Calculated properties

With r²SCAN + spin-orbit coupling, we obtain for Mg$_3$Hf$_2$ZrN$_6$ [C2/m, #12] a Seebeck coefficient S of the undoped material at 900 K of -426 μV/K. Calculations on Ag$_3$BiS$_3$ [R3c, #161] with HSE06 + spin-orbit coupling yield a Seebeck coefficient S of the undoped material at 900 K of 232 μV/K. Calculations on Sr$_5$As$_2$P$_6$ [C2/m, #12] with r²SCAN + spin-orbit coupling (remark: The undoped crystal's own electrons and holes change the coefficient by 10 μV/K or more up to 10¹⁸ per cm³ at 900 K, and the second set's often at heavier doping and lower temperature too. Those values hang on the gap, and on giving electrons and holes the same relaxation time. r2SCAN usually makes a gap too narrow. HSE06 gives these bands a gap of 1.70 eV) yield a S (undoped, highest-σ direction, 900 K) of -301 μV/K, a Seebeck coefficient S of the undoped material at 900 K along the axis of second-highest conductivity of -378 μV/K and an undoped Seebeck coefficient along the third-best conducting direction at 900 K of -199 μV/K. With r²SCAN + spin-orbit coupling, we obtain for Ca$_2$Sb [I4/mmm, #139] (remark: The undoped crystal's own electrons and holes change the coefficient by 10 μV/K or more up to 10²⁰ per cm³ at 300 K, up to 10²¹ at 600 K and up to 10²¹ at 900 K, and the second set's often at heavier doping and lower temperature too. Those values, of which some even have their sign reversed, hang on the gap, and on giving electrons and holes the same relaxation time. r2SCAN usually makes a gap too narrow. HSE06 gives these bands a gap of 0.43 eV) a Seebeck coefficient S of the undoped material at 300 K of -61 μV/K, a Seebeck coefficient S of the undoped material at 600 K of -73 μV/K and a Seebeck coefficient S of the undoped material at 900 K of -84 μV/K. Calculations on MgNb$_4$O$_{10}$ [P1, #1] with r²SCAN + spin-orbit coupling (remark: The undoped crystal's own electrons and holes change the coefficient by 10 μV/K or more up to 10¹⁹ per cm³ at 600 K and up to 10²⁰ at 900 K, and the second set's often at heavier doping and lower temperature too. Those values, of which some even have their sign reversed, hang on the gap, and on giving electrons and holes the same relaxation time. r2SCAN usually makes a gap too narrow. HSE06 gives these bands a gap of 1.26 eV) yield an undoped Seebeck coefficient along the third-best conducting direction at 300 K of 279 μV/K, an undoped Seebeck coefficient along the third-best conducting direction at 600 K of 83 μV/K and an undoped Seebeck coefficient along the third-best conducting direction at 900 K of -29 μV/K. Calculations on SrPdP$_2$O$_7$ [Imma, #74] with r²SCAN + spin-orbit coupling (remark: The undoped crystal's own electrons and holes change the coefficient by 10 μV/K or more up to 10¹⁹ per cm³ at 900 K, and the second set's often at heavier doping and lower temperature too. Those values hang on the gap, and on giving electrons and holes the same relaxation time. r2SCAN usually makes a gap too narrow. HSE06 gives these bands a gap of 2.55 eV) yield an intrinsic Seebeck coefficient along the a axis at 600 K of 761 μV/K, an intrinsic Seebeck coefficient along the a axis at 900 K of 544 μV/K, a thermopower S (undoped, b direction, 600 K) of -640 μV/K, a thermopower S (undoped, b direction, 900 K) of -507 μV/K, a S$_c$ (undoped, 600 K) of -882 μV/K and a S$_c$ (undoped, 900 K) of -620 μV/K. Calculations on Sr$_2$BiAlS$_5$ [Cmc2$_1$, #36] with r²SCAN + spin-orbit coupling yield an intrinsic Seebeck coefficient along the a axis at 900 K of -406 μV/K, a thermopower S (undoped, b direction, 900 K) of -274 μV/K and a S$_c$ (undoped, 900 K) of 1042 μV/K. With r²SCAN + spin-orbit coupling, we obtain for Bi$_2$Cu$_2$O$_2$TeS [P4mm, #99] (remark: The undoped crystal's own electrons and holes change the coefficient by 10 μV/K or more up to 10²⁰ per cm³ at 300 K, up to 10²⁰ at 600 K and up to 10²¹ at 900 K, and the second set's often at heavier doping and lower temperature too. Those values hang on the gap, and on giving electrons and holes the same relaxation time. r2SCAN usually makes a gap too narrow. HSE06 gives these bands a gap of 0.27 eV) an intrinsic Seebeck coefficient along the a axis at 300 K of 37 μV/K, an intrinsic Seebeck coefficient along the a axis at 600 K of 27 μV/K, an intrinsic Seebeck coefficient along the a axis at 900 K of 11 μV/K, a S$_c$ (undoped, 300 K) of 70 μV/K, a S$_c$ (undoped, 600 K) of 41 μV/K and a S$_c$ (undoped, 900 K) of -154 μV/K. Calculations on CaPtP [Pmc21] with HSE06 + spin-orbit coupling yield an intrinsic Seebeck coefficient along the a axis at 300 K of -86 μV/K, an intrinsic Seebeck coefficient along the a axis at 600 K of -89 μV/K, an intrinsic Seebeck coefficient along the a axis at 900 K of -91 μV/K, a thermopower S (undoped, b direction, 300 K) of -16 μV/K, a thermopower S (undoped, b direction, 600 K) of -15 μV/K and a thermopower S (undoped, b direction, 900 K) of -30 μV/K. With HSE06 + spin-orbit coupling, we obtain for Ag$_2$S$_3$ [Fdd2, #43] a Seebeck coefficient S of the undoped material at 900 K of 225 μV/K. Calculations on BaIn$_2$Te$_4$ [Cccm, #66] with r²SCAN + spin-orbit coupling (remark: The undoped crystal's own electrons and holes change the coefficient by 10 μV/K or more up to 10¹⁸ per cm³ at 900 K, and the second set's often at heavier doping and lower temperature too. Those values hang on the gap, and on giving electrons and holes the same relaxation time. r2SCAN usually makes a gap too narrow. HSE06 gives these bands a gap of 1.40 eV) yield a Seebeck coefficient S of the undoped material at 600 K of -499 μV/K and a Seebeck coefficient S of the undoped material at 900 K of -337 μV/K. Calculations on CoAuS$_2$ [R$\bar{3}$m, #166] with HSE06 + spin-orbit coupling yield a Seebeck coefficient S of the undoped material at 900 K of -138 μV/K.